Simulation summary

| Compound | Space group | Method | Remark | Result |
|---|---|---|---|---|
| ordered Hf0.25Zr0.75C | Pm-3m | DFT-r2SCAN | - | unit cell volume (8 atoms) 103.4 Å³ |
| cubic tin monophosphide | - | PET-MAD-S 1.6 (machine-learned potential) | - | cell volume V 171.0 Å³; number of formula units Z 4; volume per atom 21.37 Å³ |
| LiCS2 | P2_1/c | DFT (LDA) | - | unit cell volume (16 atoms) 250.3 Å³ |
| rock salt hafnium carbide | Fm-3m | SevenNet-0 (machine-learned potential) | - | cell volume V (Z = 4) 100.6 Å³; volume per atom 12.57 Å³ |
| KC3H | Imma | DFT-r2SCAN | - | unit-cell volume 277.2 Å³; number of formula units Z 4; volume per atom 13.86 Å³ |
| CdAlSbS | I212121 | DFT-HSE06 | - | conventional cell volume (16 atoms) 430.6 Å³ |
| AgCu2SbSe4 | I-42m | PET-MAD-S 1.6 (machine-learned potential) | - | unit-cell volume (16 atoms) 386.9 Å³ |
| MgFeC2O6 | P-1 | r²SCAN+U | - | cell volume (Z = 1) 95.30 Å³ |
| Pb5S2Se2Te | R3m | HISS | - | volume of the unit cell (hexagonal axes) 867.2 Å³; number of formula units Z 3; volume per atom 28.91 Å³ |
| MnAuS2 | R-3m | PET-OMat-S (machine-learned potential) | - | cell volume V (hexagonal axes, 12 atoms) 213.6 Å³ |
| Sn5Au4Ca | Immm | DFT-r2SCAN | - | volume of the conventional unit cell (20 atoms) 517.6 Å³ |
| Hg6PbZnSe8 | Pm | DFT-r2SCAN | - | volume of the unit cell (Z = 1) 475.3 Å³ |
| chalcopyrite silver indium selenide | - | r²SCAN+rVV10 | - | unit-cell volume 441.6 Å³; number of atoms in the cell 16 |
| CsLa2CuSe4 | Cmcm | DFT-HSE06 | - | unit cell volume (32 atoms) 979.5 Å³ |
| TiHfCu3LiO6 | C2 | DFT-HSE06 | - | conventional cell volume (24 atoms) 289.0 Å³ |
| GdO2 | P4_2/mnm | DFT-PBEsol | - | unit cell volume 90.95 Å³; number of formula units Z 2 |
| Ga4Na9 | Cmcm | MACE-MPA-0 (machine-learned potential) | - | unit cell volume (52 atoms) 1381 Å³ |
| TiLi2TeO6 | R3 | r²SCAN+D3(BJ)-ATM | - | cell volume V (hexagonal axes, Z = 3) 316.4 Å³; volume per atom 10.55 Å³ |
| Nb2PbO2F8 | P-1 | rev-vdW-DF2 | - | volume of the conventional unit cell (Z = 1) 237.7 Å³; volume per atom 18.29 Å³ |
| LuNaTe2 | R-3m | DFT-PBE | - | conventional cell volume (hexagonal axes) 373.8 Å³; number of atoms in the cell 12 |
| CCl2Se4 | Pna2_1 | DFT (LDA) | - | unit cell volume 647.8 Å³; number of atoms in the cell 28 |
| KSbS2 | Pna2_1 | HSE06+D3 | - | cell volume V 436.5 Å³; number of atoms in the cell 16 |
| GaIn3Se3S | Cm | r²SCAN+D3(BJ) | - | unit cell volume 440.4 Å³; number of formula units Z 2 |
| In4Sb3N | P-43m | DFT (LDA) | - | volume of the unit cell 227.0 Å³; number of formula units Z 1 |
| NaLi3Se2 | P-4m2 | DFT-r2SCAN | - | cell volume 119.8 Å³; number of formula units Z 1 |
| gold(III) chloride | P2_1/c | PET-OMat (a learned potential that was trained on PBE), at its own relaxed structure and not DFT's | - | unit cell volume 542.7 Å³; number of atoms in the cell 16; volume per atom 33.92 Å³ |
| GaCu3 | Fm-3m | DFT-HSE06 | - | unit cell volume 202.1 Å³; number of atoms in the cell 16 |
| m-hafnium oxide | - | DFT-r2SCAN | - | volume of the unit cell 136.6 Å³; number of atoms in the cell 12; volume per atom 11.38 Å³ |
| CuInPI | I212121 | DFT-PBEsol | - | unit cell volume (16 atoms) 420.8 Å³ |
| NiCu3 | Pmmm | EAM (force field) | - | volume of the unit cell 46.44 Å³; number of formula units Z 1 |
| InIrF6 | R-3m | DFT-PBEsol | doubtful | cell volume V (hexagonal axes) 471.1 Å³; number of atoms in the cell 24 |
| marcasite-type RuSb2 | Pnnm | optB86b-vdW | - | cell volume V (Z = 2) 129.1 Å³ |